First-principles data

According to r2SCAN+rVV10, Sr$_2$ZnBiAs [P2$_1$/m] has an electron mass (along b) of 0.32 m_e, an electron mass (at 6° from the normal to the bc plane) of 0.47 m_e and an electron mass (at 6° from c) of 0.95 m_e. At the r2SCAN+rVV10 level, Al(NH$_3$)$_2$I$_3$ [C2/m] shows an electron mass (normal to the bc plane) of 0.29 m_e, an electron mass (along b) of 0.42 m_e and an electron mass (along c) of 0.88 m_e. According to r2SCAN+rVV10, C10H15NO2 [P-1] has an electron mass (at 8° from the normal to the ac plane) of 11 m_e and an electron mass (at 9° from [101]) of 44 m_e. At the r2SCAN meta-GGA level, BaGdAuS$_3$ [Cmcm] shows an electron mass (along a) of 0.73 m_e, an electron mass (along c) of 1.6 m_e and an electron mass (along b) of 1.8 m_e. At the r2SCAN meta-GGA level, ZnBeSe$_2$ [I-42d] shows an electron mass (in the ab plane) of 0.26 m_e and an electron mass (along c) of 0.48 m_e. At the r2SCAN+rVV10 level, trigonal magnesium bismuthide shows an electron mass (in the ab plane) of 0.20 m_e and an electron mass (along c) of 0.15 m_e. At the r2SCAN meta-GGA level, NaYb$_2$OsO$_6$ [Pmn2$_1$] shows an electron mass (along c) of 9.1 m_e, an electron mass (along b) of 21 m_e and an electron mass (along a) of 27 m_e. According to r2SCAN+rVV10, Sr2ZnAs2 [Ibam] has an electron mass (along b) of 0.35 m_e, an electron mass (along c) of 0.92 m_e and an electron mass (along a) of 1.2 m_e. According to r2SCAN+rVV10, BaSiSe$_3$ [P2$_1$/c] has an electron mass (at 4° from c) of 1.0 m_e, an electron mass (along b) of 4.6 m_e and an electron mass (at 4° from the normal to the bc plane) of 5.7 m_e. According to r2SCAN+rVV10, ZnScInTe$_3$ [Cmcm] has an electron mass (along a) of 0.50 m_e, an electron mass (along b) of 0.59 m_e and an electron mass (along c) of 0.77 m_e. According to r2SCAN+rVV10, IrSeCl [P3m1] has an electron mass (in the ab plane) of 0.90 m_e and an electron mass (along c) of 0.89 m_e. At the r2SCAN meta-GGA level, Na$_2$PrHoS$_4$ [P2/m] shows an electron mass (along b) of 0.49 m_e, an electron mass (at 7° from a) of 0.53 m_e and an electron mass (at 7° from the normal to the ab plane) of 0.81 m_e. According to r2SCAN+rVV10, arsenic(III) selenide (As$_2$Se$_3$) [Pnma] has an electron mass (along b) of 0.12 m_e, an electron mass (along c) of 0.76 m_e and an electron mass (along a) of 4.1 m_e. In the lab, As2Se3 (phase not stated) shows an electron mass of 0.36 m_e. According to r2SCAN meta-GGA, GeSi [Pmma] has an electron mass (along a) of 0.28 m_e, an electron mass (along c) of 0.32 m_e and an electron mass (along b) of 0.65 m_e. At the r2SCAN+U level, BaMnO$_2$Cl [Cmcm] shows an electron mass (along c) of 1.0 m_e and an electron mass (along a) of 5.6 m_e. According to r2SCAN+U+rVV10, In$_2$CrSnBr$_6$ [P-1] has an electron mass (at 28° from [11−1]) of 4.5 m_e, an electron mass (at 20° from [111]) of 15 m_e and an electron mass (at 19° from [1−1−1]) of 20 m_e. At the r2SCAN+rVV10 level, Ba$_2$AgNpS$_5$ [Cmc2$_1$] shows an electron mass (along b) of 3.4 m_e and an electron mass (along a) of 18 m_e. According to r2SCAN meta-GGA, RbCu3O2 [P-3m1] has an electron mass (in the ab plane) of 1.0 m_e and an electron mass (along c) of 3.5 m_e. According to r2SCAN+rVV10, C19H15NO4 [P-1] has an electron mass (at 8° from [110]) of 1.9 m_e and an electron mass (at 19° from [1−10]) of 5.2 m_e. According to r2SCAN meta-GGA, Li$_4$PtTiO$_6$ [C2] has an electron mass (at 3° from a) of 3.1 m_e, an electron mass (along b) of 5.1 m_e and an electron mass (at 3° from the normal to the ab plane) of 7.9 m_e. At the r2SCAN+rVV10 level, C$_{12}$H$_{17}$PS$_3$ [P2$_1$] shows an electron mass (along b) of 2.4 m_e and an electron mass (along a) of 3.0 m_e. At the r2SCAN+U level, TiMo(PO4)3 [R3c] shows an electron mass (in the ab plane) of 8.8 m_e and an electron mass (along c) of 5.4 m_e. At the r2SCAN+U level, SrNi$_2$Sn$_2$O$_7$ [I4/mmm] shows an electron mass (in the ab plane) of 0.29 m_e and an electron mass (along c) of 0.39 m_e. At the r2SCAN+rVV10 level, AgCu2TaSe4 [P-42m] shows an electron mass (in the ab plane) of 0.93 m_e and an electron mass (along c) of 1.6 m_e.